Simulation summary

At the HSE06 level, Pd substituting for Pb in beta-PbO in Pbcm (1 in 16) shows a calculated widest gap near the Fermi level of 2.586 eV and a calculated gap between filled and empty levels of 2.586 eV. When undoped PbO (β-PbO massicot, orthorhombic, Pbcm) is measured, the band gap is 2.7 eV.